Simulation summary

## Ag₆GaMg₅ in Immm
PET-MAD-S 1.6 (machine-learned potential) results
minimum optical phonon frequency ω_min at the Γ point (imaginary modes negative): 38.67 cm⁻¹

## A15 AuV₃, (001) biaxial strain, ε∥ = +2.4%, ε⊥ = 0
DFT-r2SCAN results
minimum optical phonon frequency ω_min at the Γ point (imaginary modes negative): 72.58 cm⁻¹

## CdCu₂GeSeTe₃ in Cm, (001) in-plane biaxial strain of -0.75%
DFT-r2SCAN results
minimum optical phonon frequency ω_min at the Γ point (imaginary modes negative): 44.63 cm⁻¹

## AsGa₃In₃Sb₅ in P3m1
DFT-r2SCAN results
minimum optical phonon frequency ω_min at the Γ point (imaginary modes negative): 26.05 cm⁻¹
average lattice thermal conductivity at room temperature: 12.07 W/mK
phonon thermal conductivity κph in the plane normal to c at room temperature: 13.31 W/mK
average κL at room temperature (isotopically pure): 12.18 W/mK

## Ag₄GaPt₂Si in P6̄m2
PET-OMAD-S (machine-learned potential) results
minimum optical phonon frequency ω_min at the Γ point (imaginary modes negative): 47.83 cm⁻¹

## GaNbO₆Sr₂ in I4/m
PET-OMAD-S (machine-learned potential) results
minimum optical phonon frequency ω_min at the Γ point (imaginary modes negative): 26.43 cm⁻¹

## AsCa₂Cu₂P in P6̄m2, uniaxial [11̄00] strain of +0.8%
MACE-MPA-0 (machine-learned potential) results
minimum optical phonon frequency ω_min at the Γ point (imaginary modes negative): 83.26 cm⁻¹

## orthorhombic barium indate
DFT-r2SCAN results
minimum optical phonon frequency ω_min at the Γ point (imaginary modes negative): 79.64 cm⁻¹
average ε∞: 4.164
static refractive index n(0) averaged over directions: 2.041

## MoS₃SeW, 2D sheet, uniaxially strained in-plane by +2%, normal to a shortest lattice vector
GFN1-xTB (tight binding) results
minimum optical phonon frequency ω_min at the Γ point (imaginary modes negative): 103.2 cm⁻¹

## Cd₂S₃SeZn₂ in P3m1
DFT-PBEsol results
minimum optical phonon frequency ω_min at the Γ point (imaginary modes negative): 28.53 cm⁻¹

## AlGaPt₂ in I4/mmm
PET-OMat-S (machine-learned potential) results
minimum optical phonon frequency ω_min at the Γ point (imaginary modes negative): 61.54 cm⁻¹

## AlAsB₃P₃ in Amm2, P = 4.5 GPa
GFN1-xTB (tight binding) results
minimum optical phonon frequency ω_min at the Γ point (imaginary modes negative): -85.41 cm⁻¹

## BaSi2 in P4332
WC results
minimum optical phonon frequency ω_min at the Γ point (imaginary modes negative): 54.40 cm⁻¹

## Ag₃Pd₂Ti₃ in R3̄m
SevenNet-l3i5 (machine-learned potential) results
minimum optical phonon frequency ω_min at the Γ point (imaginary modes negative): 40.84 cm⁻¹

## AgCrHf in P4/nmm
DFT-r2SCAN results
minimum optical phonon frequency ω_min at the Γ point (imaginary modes negative): 49.46 cm⁻¹

## WMo3TiC5 in Amm2
PET-OMat-S (machine-learned potential) results
minimum optical phonon frequency ω_min at the Γ point (imaginary modes negative): 99.41 cm⁻¹

## zinc-blende mercury telluride, (110) in-plane biaxial strain of +1%
DFT-r2SCAN results
minimum optical phonon frequency ω_min at the Γ point (imaginary modes negative): 96.49 cm⁻¹

## Nb3WO8 in Pm-3m, +2.4% uniaxial strain along [111]
SevenNet-l3i5 (machine-learned potential) results
minimum optical phonon frequency ω_min at the Γ point (imaginary modes negative): -198.2 cm⁻¹

## FePd₅ in P6̄2m
DFT-HSE06 results
minimum optical phonon frequency ω_min at the Γ point (imaginary modes negative): 93.05 cm⁻¹

## Ca2Ta2O7 in C2/m
DFT-PBEsol results
minimum optical phonon frequency ω_min at the Γ point (imaginary modes negative): 67.57 cm⁻¹
average lattice thermal conductivity at room temperature: 4.559 W/mK
average κL at room temperature (isotopically pure): 4.566 W/mK

## CGeSi₆Sn₄ in C2, (001) in-plane biaxial strain of +2.4%
PET-MAD-S 1.6 (machine-learned potential) results
minimum optical phonon frequency ω_min at the Γ point (imaginary modes negative): 79.84 cm⁻¹

## AlAsIn₃Sb₃ in P3m1
PET-OMAD-S (machine-learned potential) results
minimum optical phonon frequency ω_min at the Γ point (imaginary modes negative): 29.92 cm⁻¹

## AsGa₄P₂Sb in I4̄2m
DFT-PBEsol results
minimum optical phonon frequency ω_min at the Γ point (imaginary modes negative): 76.35 cm⁻¹
average lattice thermal conductivity at room temperature: 24.43 W/mK
phonon thermal conductivity κph in the plane normal to c at room temperature: 25.77 W/mK
κL,c(300 K): 21.74 W/mK
average κL at room temperature (isotopically pure): 24.99 W/mK

## BrClH₂Na₄O₂ in Pm, uniaxially strained by -3% along [010], zero transverse strain
DFT-PBEsol results
minimum optical phonon frequency ω_min at the Γ point (imaginary modes negative): 64.70 cm⁻¹

## NbSbZr in I4/mmm
PET-MAD-S 1.6 (machine-learned potential) results
minimum optical phonon frequency ω_min at the Γ point (imaginary modes negative): 80.17 cm⁻¹

## Hg₂RbSb₂Tl in P3̄m1
MACE-MPA-0+D3(BJ) (machine-learned potential) results
minimum optical phonon frequency ω_min at the Γ point (imaginary modes negative): 20.10 cm⁻¹

## AlB₃N₃Sb in R3m
MACE-MPA-0 (machine-learned potential) results
minimum optical phonon frequency ω_min at the Γ point (imaginary modes negative): 46.44 cm⁻¹

## As₂In₅Sb₃ in R3m
DFT-PBEsol results
minimum optical phonon frequency ω_min at the Γ point (imaginary modes negative): 25.38 cm⁻¹

## AgBr₆Ca₂Li in R3, uniaxial [11̄00] strain of +1.5%
PET-OMat-S (machine-learned potential) results
minimum optical phonon frequency ω_min at the Γ point (imaginary modes negative): 35.81 cm⁻¹

## AgAlTe₄Zn₂ in I4̄2m, P = 1.5 GPa
DFT-r2SCAN results
minimum optical phonon frequency ω_min at the Γ point (imaginary modes negative): 41.23 cm⁻¹

## Al₂S₂Se in Immm
rev-vdW-DF2 results
minimum optical phonon frequency ω_min at the Γ point (imaginary modes negative): 36.88 cm⁻¹

## C₂H₆Zn in P2₁/c, P = 0.5 GPa
rVV10 results
minimum optical phonon frequency ω_min at the Γ point (imaginary modes negative): 57.94 cm⁻¹